Computed values

crystal  symmetry  case  functional  result
monoclinic Ho2NdK3Te6  C2/m  -  r²SCAN+rVV10  electron density-of-states effective mass 1.3 m0; effective density of states in the conduction band at 300 K 3.9e+19 cm⁻³; energy of the next conduction band above the lowest one 0.22 eV; effective mass of holes 0.52 m0; hole DOS mass m_dh 0.98 m0; VB effective density of states at 300 K 2.5e+19 cm⁻³
tetragonal CdCuAgSiTe4  I-4  Mg dopant on a Cu site, at the defect's most favorable μ limit  r²SCAN+rVV10 with HSE06 band edges  E_form (E_F at midgap) 0.75 eV
orthorhombic RbOH·H2O  Cmc2_1  -  r²SCAN  splitting of the top two valence bands 0.00 eV
ZrIrSb  F-43m  -  r²SCAN  splitting of the top two valence bands 0.00 eV
monoclinic K4Mo2O6S2·3H2O  C2/c  -  r²SCAN  stiffness matrix element C11 40.7 GPa; stiffness matrix element C12 15.8 GPa; stiffness matrix element C13 16.3 GPa; stiffness matrix element C22 39.6 GPa; stiffness matrix element C23 19.1 GPa; stiffness matrix element C33 29.6 GPa
tetragonal CaO2(001)/tetragonal SrO2(001) junction  -  -  r²SCAN+rVV10 with HSE06 band edges  valence band discontinuity ΔE_v (positive if higher in CaO2) -0.29 eV
tetragonal Fe2Na2OSe2  I4/mmm  -  r²SCAN  principal EFG component V_zz at the O site -5.56 ×10²¹ V/m²; (V_xx − V_yy)/V_zz at the O site 0.07; abs(C_Q) for O 3.44 MHz; highest O NQR frequency 1.03 MHz; principal EFG component V_zz at the Se site 2.72 ×10²¹ V/m²; (V_xx − V_yy)/V_zz at the Se site 0.01
cubic AlZnPd2  Fm-3m  -  r²SCAN  stiffness matrix element C11 185 GPa; stiffness matrix element C12 158 GPa; stiffness matrix element C44 86.2 GPa
monoclinic CrBiCl6  C2  -  r²SCAN+U+rVV10  Cr–Cl nearest-neighbor distance 2.36 Å; Bi–Cl nearest-neighbor distance 2.70 Å
tetragonal BiAuPd6  P4/mmm  -  r²SCAN  bare plasma frequency ω_pl 3.93 eV; square root of the mean-square Fermi velocity 3.61 ×10⁵ m/s; interconnect figure of merit ρλ 13.6 ×10⁻¹⁶ Ω m²; smallest intraband plasma frequency 3.85 eV; highest plasma frequency ω_p in any direction 3.97 eV; ρλ product along the best axis 13.2 ×10⁻¹⁶ Ω m²
monoclinic In5Au2Zr4  P2/m  -  r²SCAN  compression modulus 104 GPa
Sc6GeSe3S2  C2/m  -  r²SCAN  average Bader volume of Sc 11.2 Å^3; average Bader volume of Ge 29.4 Å^3; average Bader volume of Se 29.2 Å^3; average Bader volume of S 25.5 Å^3